Compound  Space group  Theory  Result
ZrRhSbSe5  P2_1/m, #11  r2SCAN+rVV10  volume of the conventional unit cell 414.7 Å³; number of formula units Z 2
Ga2La4O9  P2_1/c, #14  HSE06  volume of the conventional unit cell (Z = 4) 976.8 Å³
PbSn2Si5  P-42m, #111  SevenNet-0 (machine-learned potential)  volume of the unit cell 212.2 Å³; number of atoms in the cell 8
Fe7Co  Fmmm  PET-OMat-S (machine-learned potential)  cell volume 342.1 Å³; number of atoms in the cell 32
InRbP2Se6  P-1, #2  r2SCAN+rVV10  cell volume V (20 atoms) 550.2 Å³
ZnAl2S4  P-3m1  HSE06+D3  unit cell volume 283.8 Å³; number of atoms in the cell 14; volume per atom 20.27 Å³
PtNi  R-3m, #166  PBE  unit cell volume (hexagonal axes) 81.40 Å³; number of atoms in the cell 6
Pd4AuSc  F-43m, #216  MS0  unit cell volume 389.9 Å³; number of atoms in the cell 24; volume per atom 16.24 Å³